Calculated properties

Crystal & Symmetry & Case & Theory & Remark & Formation energy [eV per atom] \\
\hline
rhombohedral rubidium hexafluoroiridate(V) (RbIrF6) & R-3m, no. 166 & - & SCAN+rVV10 & doubtful & -2.08 \\
trigonal Zn5HgSe4Te2 & P31m, no. 157 & - & BEEF-vdW & doubtful: it includes the strain energy of another functional's geometry & -0.50 \\
orthorhombic sodium tetrahydrogallate (NaGaH4) & Cmcm, no. 63 & - & r²SCANh & - & -0.17 \\
Hf2ZrGa3Al6 & Fmmm & - & vdW-DF2 & doubtful: it includes the strain energy of another functional's geometry & -0.31 \\
monoclinic SnVO3F & C2/m, no. 12 & - & r²SCAN+rVV10 & - & -2.29 \\
trigonal Ag2CdSTe & P3m1, no. 156 & - & PET-OMat-S (machine-learned potential) & - & -0.16 \\
C20H20S4Sn & I-4 & - & r²SCAN+rVV10 & - & 0.04 \\
Sn3S4Se2 & C2/m & - & r²SCAN+D3(BJ) & - & -0.54 \\
orthorhombic Mg6GaGe2 & Immm, no. 71 & - & r²SCAN+rVV10 & - & -0.25 \\
Sn0.25Pt0.75O2 & P42/mnm, no. 136 & substitutionally disordered alloy & r2SCAN meta-GGA & The cell didn't keep the structure that is given, since the atoms of one kind of site moved 0.23 Å together, so its values are those of a distorted form & -0.92 \\
orthorhombic Cd2AlAsS2 & Pmn21, no. 31 & - & r²SCAN+rVV10 & - & -0.75 \\
Li2TaNbRh2In2 & P-4m2 & - & HSEsol & - & -0.52 \\